## Na3Cr(BO3)(PO4) (space group P21/m)
r2SCAN+U results
hole mass (at 2° from [10−1]): 15 m_e
hole mass (at 27° from [101]): 38 m_e

## amorphous Ge35Sb7Se58 (at.%)
r2SCAN with HSE06's shift results
remark: a learned potential made the glass
refractive index at 1550 nm: 3.015

## Ni2Fe3W(PO4)6 (space group R3)
r2SCAN+U results
elastic constant (C11): 252 GPa
elastic constant (C12): 121 GPa
elastic constant (C13): 93.0 GPa
elastic constant (C33): 199 GPa
elastic constant (C44): 50.6 GPa
elastic constant (C14): -0.7 GPa

## Li4Cu3FeO8 (space group R-3m)
HSE06 results
sizes of the largest moments within atomic spheres (Fe): 4.02 μB
sizes of the largest moments within atomic spheres (Cu): 1.07 μB
sizes of the largest moments within atomic spheres (O): 0.44 μB

## Sr2MgRh4Bi3 (space group P-4m2)
r²SCAN results
quadrupole coupling size (Mg): 1.34 MHz
highest NQR line (Mg): 0.402 MHz

## Ra2MgMoO6 (space group Fm-3m)
r2SCAN shifted to the HSE06 gap results
onset of direct absorption at 10 per μm: 3.99 eV
direct absorption at 589 nm: 0.00 per μm
efficiency of an ideal solar cell 0.5 μm thick by direct absorption: 0.5 %

## NdTiSbO6 (space group P-1)
r²SCAN results
volume: 13.2 Å³/atom

## Co4Ni5 (space group I4/mmm)
r²SCAN results
calculated band gap: 0.00 eV

## Ag2PbZrF8 (space group Pmmm)
r²SCAN results
energy above hull: 60 meV/atom
cohesive energy: 4.45 eV/atom
density: 6.21 g/cm³
formation energy with spin-orbit coupling: -2.646 eV/atom

## Ca2ZnSn2 (space group C2/m)
SevenNet-l3i5 (machine-learned potential) results
volume: 26.9 Å³/atom

## ScAl4P3Se3 (space group Pmm2)
r²SCAN results
hole mass (harmonic mean over directions): 0.874 m_e

## La8Co3Zn2 (space group P2/m)
r²SCAN results
states at the Fermi level: 0.67 per eV per atom

## WP4O12 (space group C2/c)
r2SCAN+U results
energy above hull: 34 meV/atom
density: 3.79 g/cm³

## C10H22N4O10 (space group C2)
r2SCAN+rVV10 results
electrons per atom (filled shells, N 2p): 4.3
band centre from the valence band top (filled shells, N 2p): -6.86 eV

## KF2 (space group C2)
r²SCAN results
energy above hull: 35 meV/atom
cohesive energy: 2.88 eV/atom
density: 2.33 g/cm³

## Rb2Hg2UBr6 (space group C2/m)
r2SCAN+rVV10 shifted to the HSE06 gap results
calculated onset above band gap: 0.62 eV
onset of direct absorption at 10 per μm: 3.24 eV
direct absorption at 589 nm: 0.00 per μm
efficiency of an ideal solar cell 0.5 μm thick by direct absorption: 4.9 %

## MnCuZnGa (space group Pmmm)
r²SCAN results
quadrupole coupling size (Cu): 8.35 MHz
highest NQR line (Cu): 4.44 MHz
field gradient Vzz (Zn): -2.52 ×10²¹ V/m²
field gradient's asymmetry (Zn): 0.89
quadrupole coupling size (Zn): 7.43 MHz
highest NQR line (Zn): 2.00 MHz

## monoclinic InNbO4, O self-interstitial
r2SCAN with HSE06 band edges results
remark: further charges may be stable
zero phonon line (electron capture at charge -1): 2.41 eV
relaxation energy (electron capture at charge -1): 1.52 eV
mean phonon energy (electron capture at charge -1): 67 meV
lower bound on the Huang Rhys factor (electron capture at charge -1): 22.7
classical barrier to nonradiative capture (electron capture at charge -1): 0.13 eV
emission peak if radiative (electron capture at charge -1): 0.88 eV

## Li3TlU2Se6 (space group C2/m)
r2SCAN+rVV10 results
energy above hull: 75 meV/atom
cohesive energy: 4.26 eV/atom
density: 6.45 g/cm³
formation energy with spin-orbit coupling: -1.298 eV/atom

## ordered YP0.5Sb0.5 (space group P4/mmm)
r²SCAN results
density of states within about 0.2 eV of the Fermi level: 0.078 states/eV per atom

## Zn3S2Se (space group R3m)
vdW-DF-cx results
volume: 20.5 Å³/atom

## NiRuZnGe (space group F-43m)
r²SCAN results
states at the Fermi level: 0.45 per eV per atom

## (11-20) CsCrVCl6 surface (space group P312), 12.4 Å thick layer
GGA-PBEsol results
surface ionization energy: 4.82 eV

## VNi3 on GaP(001)
r²SCAN results
interface energy: 0.80 J/m²

## FrRb5Zn2O5 (space group Cm)
r²SCAN results
formation energy: -1.36 eV/atom

## Ba8Bi4O17 (space group Cm)
r²SCAN results
largest electrons' part of the Pockels coefficient: 8.76 pm/V

## CaPtAl3 (space group Pnma)
r²SCAN results
resistivity times mean free path along worst axis: 35.4 ×10⁻¹⁶ Ω m²

## PbS(100) (Fm-3m)/BaZrO3(100) (Pm-3m), coincidence cell 3
r2SCAN+rVV10 results
work of separation: 0.654 J/m²
shortest distance across: 2.63 Å
interface dipole: 0.459 eV

## MnRhSe2 (space group Pmm2)
r2SCAN+rVV10 results
formation energy: -0.44 eV/atom

## Tl4HgI6 (space group P4/mnc)
r2SCAN + spin-orbit coupling results
valence spin splitting: 0.00 meV
valence spin splitting coefficient α: 0.00 eV Å
conduction spin splitting: 0.00 meV
conduction spin splitting coefficient α: 0.00 eV Å

## TaNbNi (space group Fddd)
r²SCAN results
colour CIELAB (L*): 81
colour CIELAB (a*): 0.00
colour CIELAB (b*): 2
colour CIELAB (C*): 2

## Ba2Pd2Bi3 (space group Cmcm)
r2SCAN+rVV10 results
mean interband ε2 from 800 to 2500 nm: 27